Computed values

Compound & Symmetry & Theory & Remark & Result \\
\hline
nickel(II) sulfide (NiS) & Fm-3m, no. 225 & PET-OMat-S (machine-learned potential) & - & unit cell volume 105.6 Å³; number of formula units Z 4 \\
γ-tellurium dioxide & - & DFT (LDA) & doubtful: it relaxed to a cell whose proportions differ from the given one's by over 8% & unit cell volume (12 atoms) 165.5 Å³ \\